DFT results

With r2SCAN with spin-orbit coupling, by independent particles and with the shift to HSE06's gap, at long wavelengths, we obtain for trigonal InAlS$_{2}$ [P3m1] (gap: HSE06, wavelength: 589, thickness: 500) a static refractive index (independent-particle approximation with spin-orbit coupling) of 2.62 and a static birefringence Δn (IPA, with SOC) of 0.197.